Computed values

Crystal & Space group & Functional & Result \\
\hline
SrPt & Cmcm & r²SCAN & net magnetic moment 0.0 μB/atom \\
tetragonal Mg4TlSbAs2 & P4/mmm & r²SCAN & computed least direct gap 0.75 eV \\